Calculations on antiperovskite MgCo3C (Pm-3m) with r²SCAN yield a unit cell volume (5 atoms) of 53.45 Å³.
Calculations on monoclinic beryllium copper gallium telluride BeCuGaTe3 (Cm, #8) with PBEsol+D3(BJ) yield a unit cell volume of 290.6 Å³ and a number of formula units Z of 2.
With r²SCAN, we obtain for SrCaRu4Ga10 (C2/m) a volume of the unit cell of 582.0 Å³, a number of atoms in the cell of 32 and a volume per atom of 18.19 Å³.
With r²SCAN, we obtain for Ru2GaGe (P4/mmm) a unit-cell volume of 54.00 Å³ and a number of atoms in the cell of 4.